Computed values

[LDA] NbTaLi₂O₆ [No. 38]: unit cell volume = 267.9 Å³, number of formula units Z = 2
[r²SCAN] La2PdIrO6 [P21/c]: conventional cell volume = 270.4 Å³, number of formula units Z = 2
[rVV10] C₁₈H₁₂ClN₃O₃ [No. 2]: unit-cell volume = 732.3 Å³, number of formula units Z = 2
[BEEF-vdW] CdSn₂MgTe₄ [No. 10]: volume of the unit cell = 251.0 Å³, number of formula units Z = 1
[PET-OMAD-S (machine-learned potential)] Cd3Mg2STe4 [Imm2]: unit cell volume (20 atoms) = 635.3 Å³
[r2SCAN+rVV10] CeHTe [No. 194]: unit-cell volume (Z = 2) = 131.0 Å³
[r²SCAN] Pt₈Rh₂Sb [No. 12]: unit cell volume (22 atoms) = 341.0 Å³
[PET-OMAD-S (machine-learned potential)] NaMo3Se3 [P63/m]: cell volume = 286.4 Å³, number of atoms in the cell = 14, volume per atom = 20.46 Å³
[vdW-DF-cx] body-centered cubic Ta: conventional cell volume (2 atoms) = 35.60 Å³
[PBE+U] In₂Eu₂O₂S₃ [No. 12]: unit cell volume (Z = 2) = 384.1 Å³
[CHGNet 0.3.0 (machine-learned potential)] Al₃NiW₂ [No. 166]: cell volume (hexagonal axes) = 254.2 Å³, number of atoms in the cell = 18, volume per atom = 14.12 Å³
[r²SCAN] SrBa₂Br₄Cl₂ [No. 6]: unit-cell volume (9 atoms) = 280.9 Å³